Simulation summary

PBE gives the Σ5(310) grain boundary in copper with segregated yttrium an average segregation energy of -2.18 eV per solute, a Rice–Wang embrittling potency of -0.614 eV per solute, a segregation energy of the most weakly bound segregant of -2.18 eV and a GB expansion of 1.34 Å.